Calculated properties

r²SCAN gives rubidium tetratitanate [C2/m] an effective mass of holes in the c direction of 6.3 m_e and a b-axis hole effective mass of 7.0 m_e.

r²SCAN predicts that the (1 0 0) facet of TiK2F5 [Immm] (film thickness 9.9 Å) has a net magnetization of 0.1 Bohr magnetons per atom.

r2SCAN+rVV10 with HSE06 band edges predicts that Sr incorporated on the Ag sublattice in In2AgSbTe2 [Cmc21] (at the chemical potential limit most favorable to the defect) has a charge-state +1 formation energy (EF at the VB maximum) of 1.37 eV, a charge-state 0 formation energy (EF at the VB maximum) of 1.84 eV and a charge-state -1 formation energy (EF at the VB maximum) of 2.66 eV.

MS0 predicts that Cu3SbTe4 [C2/m] has a N(E) within ~0.4 eV of EF of 0.404 states/eV per atom.